Computed values

Formula, Space group, Method, Remark, Result
YLiSTe, P3m1, HSE06, -, unit-cell volume (4 atoms) 105.9 Å³; volume per atom 26.48 Å³
CoF3, C2/m, PBE+U, -, cell volume V (Z = 8) 435.5 Å³; volume per atom 13.61 Å³
ZrHfSr2O6, P4/mmm, SevenNet-l3i5 (machine-learned potential), -, unit cell volume 144.9 Å³; number of formula units Z 1
Hg3In2Se6, R3, HSE06, -, cell volume (hexagonal axes) 989.3 Å³; number of atoms in the cell 33; volume per atom 29.98 Å³
CuRh3, I4/mmm, PBEsol, -, volume of the unit cell 209.3 Å³; number of formula units Z 4; volume per atom 13.08 Å³
Cu3LiO2, Ibam, r²SCAN, -, conventional cell volume (Z = 4) 262.6 Å³
Ti, Fm-3m, PBEsol, -, unit cell volume 66.39 Å³; number of atoms in the cell 4; volume per atom 16.60 Å³
CrMgO2, P4/mmm, PBEsol, not the ground state, cell volume V (Z = 1) 40.07 Å³; volume per atom 10.02 Å³
Cu4Rh2Ca, I4/mmm, r²SCAN, -, unit-cell volume (14 atoms) 204.0 Å³; volume per atom 14.57 Å³
GaAuOS, P2_1/c, PBEsol, -, unit cell volume 292.2 Å³; number of formula units Z 4; volume per atom 18.26 Å³
Al4SbAs3, P-43m, MACE-MPA-0 (machine-learned potential), -, unit cell volume 197.8 Å³; number of formula units Z 1
Ge2SiN4, Cc, SevenNet-0 (machine-learned potential), -, cell volume 305.9 Å³; number of formula units Z 4
HgPb4Se2Te3, I4mm, r2SCAN+rVV10, -, volume of the unit cell 619.3 Å³; number of atoms in the cell 20
tetragonal VEuO4, I4_1/amd, RPBE, -, unit cell volume 358.6 Å³; number of formula units Z 4
LiCsGeF6, P312, r2SCAN+D3(BJ)-ATM, -, unit-cell volume (Z = 1) 148.3 Å³
ordered GeZr0.5Ti0.5O3, P4/mmm, SevenNet-0 (machine-learned potential), -, unit cell volume 130.6 Å³; number of atoms in the cell 10